DFT results

[PET-OMAD-S+D3(BJ) (machine-learned potential)] Br2S2Zr [P-1], sheet, thickness 1 layer: E_form = -1.35 eV/atom
[HSE12s] LaLiSTe [R-3m], under biaxial strain of +1.5% in the (10-10) plane: theoretical minimum direct band gap = 3.220 eV, strain energy = 2.583 meV atom⁻¹, mean biaxial stress (tension positive) = 0.980 GPa
[r2SCAN+U] MgIn2VO6 [P1]: conduction-band effective mass at 21° from [110] = 1.7 m_0, conduction-band effective mass at 10° from [1−1−1] = 2.0 m_0, conduction-band effective mass at 23° from [01−1] = 7.4 m_0
[r2SCAN meta-GGA] MnRhTi2 [P4/mmm]: DOS at the Fermi level = 0.19 per eV per atom
[r2SCAN meta-GGA] BaFeN2 [C2/c]: phonon free energy Fph(50 K) = 56 meV atom⁻¹, phonon free energy Fph(100 K) = 52 meV atom⁻¹, phonon free energy Fph(200 K) = 38 meV atom⁻¹, phonon free energy Fph(298 K) = 15 meV atom⁻¹, phonon free energy Fph(600 K) = -93 meV atom⁻¹, phonon free energy Fph(1000 K) = -292 meV atom⁻¹
[r2SCAN with spin–orbit coupling] ordered Mg0.25Hg0.75Te [I-42m], holes (remark: The undoped crystal's own electrons and holes change the coefficient by 10 μV/K or more up to 10¹⁸ per cm³ at 300 K, up to 10¹⁹ at 600 K and up to 10¹⁹ at 900 K, and the second set's often at heavier doping and lower temperature too. Those values, of which some even have their sign reversed, hang on the gap, and on giving electrons and holes the same relaxation time. r2SCAN usually makes a gap too narrow. HSE06 gives these bands a gap of 0.54 eV): maximum power factor divided by relaxation time at room temperature = 5.3 ×10¹⁰ W/(m K² s), maximum power factor divided by relaxation time at 600 K = 15 ×10¹⁰ W/(m K² s), maximum power factor divided by relaxation time at 900 K = 30 ×10¹⁰ W/(m K² s)
[r2SCAN meta-GGA] Ag4Ca5Mg [P4/mmm]: modulus of rigidity (G) = 14.3 GPa, modulus of elasticity in tension = 37.9 GPa, Poisson's ratio σ = 0.32, volumetric mass density = 4.15 g/cm3, bulk modulus of elasticity = 35.7 GPa, universal elastic anisotropy index = 0.13
[r2SCAN meta-GGA] Si (111)–α-FeSi2 interface, with Ir segregated at the interface: specific interface energy γi = 0.93 J m⁻²
[r2SCAN meta-GGA] Al3Ca3Ge2Ir [P-62m]: ε″ (interband, 0.5 eV) = 8.6, ε″ (interband, 0.75 eV) = 13, ε″ (interband, 1 eV) = 15, ε″ (interband, 1.25 eV) = 16, ε″ (interband, 1.5 eV) = 16, ε″ (interband, 2 eV) = 16
[B3LYP] antifluorite Be2C: E_form = -0.37 eV/atom [lab value: formation enthalpy -116.9 kJ/mol, or -0.4039 eV/atom (298 K)]
[DFT (PBEsol)] Al2GaP3 [P3m1], under biaxial strain of -2.4% in the (0001) plane: lowest optical phonon frequency at Γ (imaginary shown as negative) = 78.82 cm⁻¹, average lattice thermal conductivity at room temperature = 44.84 W/(m K), κ_lat ⊥ c at room temperature = 50.07 W/(m K), lattice thermal conductivity in the c direction at room temperature = 34.36 W/(m K), lattice thermal conductivity (κxx + κyy + κzz)/3 at room temperature with one isotope per element = 46.01 W/(m K)
[r2SCAN+rVV10] IrO7V2 [Pa-3]: net magnetic moment μ = 0.10 μ_B/atom
[HSE12] Se2TeY2 [Immm]: theoretical band gap Eg = 2.49 eV
[r2SCAN with HSE06 band edges] BeSiAsP [Cc], P vacancy, in the growth that favours it most: E_form (EF at midgap) = 2.71 eV
[LAK] AlCaLa2O [P4/mmm]: E_form = -1.47 eV/atom
[r2SCAN meta-GGA] AlFe5Zr4 [P4/mmm]: CIE L* = 78, a* value = 2, CIELAB b* = 0.00, CIELAB chroma C* = 2
[r2SCAN meta-GGA] alpha-Al3Dy: ε″ (interband, 0.5 eV) = 50, ε″ (interband, 0.75 eV) = 45, ε″ (interband, 1 eV) = 41, ε″ (interband, 1.25 eV) = 35, ε″ (interband, 1.5 eV) = 31, ε″ (interband, 2 eV) = 30
[r2SCAN meta-GGA] beta-brass (CuZn) [Pm-3m]: 11 component of the elastic stiffness tensor in Voigt notation = 147 GPa, 12 component of the elastic stiffness tensor in Voigt notation = 130 GPa, 44 component of the elastic stiffness tensor in Voigt notation = 98.0 GPa [lab value: C11 129 GPa, C12 109.7 GPa (bcc, single crystal, ordered), C44 82.4 GPa (298 K, adiabatic)]
[r2SCAN+rVV10] C16H13BrO2S [P-1]: Bader partial charge averaged over C sites = 0.02 e, Bader partial charge averaged over H sites = 0.06 e, Bader partial charge averaged over O sites = -1.24 e, Bader partial charge averaged over S sites = 1.38 e, Bader partial charge averaged over Br sites = -0.07 e
[SevenNet-l3i5 (machine-learned potential)] Rb2AuBr [R-3m] (remark: without LO-TO splitting): highest-frequency Γ mode without LO–TO splitting = 76 cm⁻¹
[HSE06+D3] Br [R-3m]: lowest optical phonon frequency at Γ (imaginary shown as negative) = 14.82 cm⁻¹
[r2SCAN+rVV10] (101)-oriented ClLaSe surface [Pnma], outermost layer Cl, subsurface La: specific surface energy = 0.70 J m⁻²
[HSE06 with spin–orbit coupling] α-O4SnW, electrons: Seebeck coefficient at 900 K and a carrier concentration of 1e+18 cm⁻³ = -721 uV/K, Seebeck coefficient at 900 K and a carrier concentration of 1e+19 cm⁻³ = -523 uV/K, Seebeck coefficient at 900 K and a carrier concentration of 1e+20 cm⁻³ = -325 uV/K, Seebeck coefficient at 900 K and a carrier concentration of 1e+21 cm⁻³ = -133 uV/K
[r2SCAN meta-GGA] YSeS [P21/c]: ρλ along the worst axis = 553 ×10⁻¹⁶ Ω m²
[r2SCAN+rVV10] ordered Ge0.5Si0.5S2 [I-4]: E_form = -0.58 eV/atom
[r2SCAN+rVV10 with HSE06 band edges] GeS [P21/m], N_S defect (remark: The perfect crystal gains by a distortion that a defect or a carrier set off in another calculation, so it is probably unstable at 0 K, and these numbers are for the undistorted form): acceptor ionization energy (0/-1) = 0.01 eV, (0/-1) acceptor level below the conduction band = 0.46 eV
[HSE06 hybrid DFT] Al2PdPt [P4/mmm], lattice fixed to that of Mg2PtPd: theoretical band gap Eg = 0.00 eV
[r2SCAN+rVV10 with HSE06 band edges] BaTe4Y2 [Pnma], Vac_Ba defect (remark: further charges may be stable): (-1/-2) double acceptor level above the valence band = 0.14 eV, (-1/-2) double acceptor level below the conduction band = 1.27 eV
[r2SCAN meta-GGA] Mn4Sn7Tm4 [I4/mmm]: B0 = 71 GPa
[r2SCAN+rVV10] C13H9BF2N2O [Cc]: EFG tensor eigenvalue Vzz for B = 0.30 ×10²¹ V/m², EFG asymmetry (B) = 0.85, modulus of the boron nuclear quadrupole coupling e²Qq/h = 0.293 MHz, frequency of the uppermost B NQR line = 0.163 MHz, EFG tensor eigenvalue Vzz for O = 13.0 ×10²¹ V/m², EFG asymmetry (O) = 0.02
[r2SCAN meta-GGA] BiScTeO6 [P-31c], (10-12) surface: specific surface energy = 0.81 J m⁻²
[Boltzmann equation in r2SCAN] ZnGeN2 [Pmc21], temperature: 300, grain: 20: directionally averaged lattice thermal conductivity κL at room temperature from the r2SCAN phonon BTE = 72.37 W/(m K), minimum over directions of the lattice thermal conductivity κl at room temperature from r2SCAN Boltzmann transport = 59.79 W/(m K), κL anisotropy (max/min) at room temperature from the r²SCAN phonon BTE = 1.41, average phonon linewidth-to-frequency ratio at room temperature from the Boltzmann transport equation with r2SCAN = 0.59 %, r2SCAN BTE coherent share of κ_lat at room temperature = 0.20 %, average lattice thermal conductivity at room temperature for a grain size of 20 nm (r2SCAN) = 9.4 W/(m K)